orthorhombic Pd2 Si3 Y3 (space group Cmcm, No. 63)
functional: r2SCAN
unit cell volume (32 atoms): 628.5 Å³

triclinic C11H24Cl6Ga2Te2 (space group P-1, No. 2)
functional: HSE06+D3
unit cell volume: 1202 Å³
number of atoms in the cell: 90

tetragonal Cu2 Si1 Te4 Zn1 (space group I-4, No. 82)
functional: r2SCAN
unit cell volume: 425.6 Å³
number of formula units Z: 2
volume per atom: 26.60 Å³

cubic Tl1 Y3 (space group Pm-3m, No. 221)
functional: HSE06
conventional cell volume (4 atoms): 116.2 Å³

monoclinic Cl1 N1 O1 (space group P21/c, No. 14)
functional: rev-vdW-DF2
unit cell volume (12 atoms): 229.8 Å³

orthorhombic Mo2 N4 Ta1 W1 (space group Amm2, No. 38)
functional: r2SCAN
unit cell volume: 164.6 Å³
number of atoms in the cell: 16

W3Ta (space group Pm-3n)
functional: LDA
unit cell volume (8 atoms): 129.0 Å³

rhombohedral Al4 Cd1 S1 Sb4 (space group R3m, No. 160)
functional: r2SCAN+rVV10
cell volume V (hexagonal axes, 30 atoms): 850.8 Å³
volume per atom: 28.36 Å³

triclinic Cs4 S1 Se2 Te3 (space group P1, No. 1)
functional: PBEsol
volume of the unit cell: 395.0 Å³
number of formula units Z: 1
volume per atom: 39.50 Å³

hexagonal N1 W1 (space group P63/mmc, No. 194)
functional: PBEsol
cell volume V (4 atoms): 39.73 Å³

monoclinic Si2 Ti1 V1 (space group P2/m, No. 10)
functional: PBEsol
cell volume V (4 atoms): 53.42 Å³

La3Cu3Ag (space group C2/m)
functional: r2SCAN
unit-cell volume (Z = 4): 670.3 Å³
volume per atom: 23.94 Å³

zinc-blende GaN (space group F-43m)
functional: PBE
volume of the conventional unit cell: 94.11 Å³
number of formula units Z: 4

rhombohedral Al6 As1 Ga1 P6 (space group R3m, No. 160)
functional: PET-MAD-S 1.6 (machine-learned potential)
conventional cell volume (hexagonal axes, Z = 3): 873.9 Å³

monoclinic Hf4 Pd1 Sb1 Ti2 (space group Pm, No. 6)
functional: PET-OMat-S (machine-learned potential)
unit-cell volume: 156.9 Å³
number of atoms in the cell: 8
volume per atom: 19.61 Å³

orthorhombic Ba1 Na2 Se2 (space group Cmc21, No. 36)
functional: r2SCAN+rVV10
cell volume V: 561.8 Å³
number of formula units Z: 4
volume per atom: 28.09 Å³

orthorhombic Al1 As3 Ga2 (space group Imm2, No. 44)
functional: SevenNet-l3i5 (machine-learned potential)
unit cell volume: 285.8 Å³
number of atoms in the cell: 12

rhombohedral As5 La8 S3 (space group R-3m, No. 166)
functional: LDA
conventional cell volume (hexagonal axes, 48 atoms): 1274 Å³

monoclinic Ge1 In2 Na2 Se6 (space group Cc, No. 9)
functional: revPBE+D3
unit-cell volume (Z = 4): 1206 Å³

Y2Sc3In2N7 (space group R3m)
functional: PBEsol
cell volume (hexagonal axes): 523.2 Å³
number of formula units Z: 3

tetragonal N5 Sc3 Y2 (space group I4/mmm, No. 139)
functional: PBE
cell volume (Z = 2): 258.8 Å³
volume per atom: 12.94 Å³

cubic Cu3 Ge4 O12 Sr1 (space group Im-3, No. 204)
functional: HSE06
volume of the conventional unit cell: 382.0 Å³
number of formula units Z: 2

Mn3IrRhSe8 (space group Cm)
functional: PBEsol
remark: not the ground state
conventional cell volume: 540.5 Å³
number of formula units Z: 2

AlZr4In5 (space group P4/mmm)
functional: PET-OMAD-S (machine-learned potential)
cell volume (10 atoms): 211.6 Å³